Computed values

At the hybrid DFT (HSE06) level, CrLiGe2O6 (C2/c) shows a minimum nearest-neighbour distance of 1.711 Å.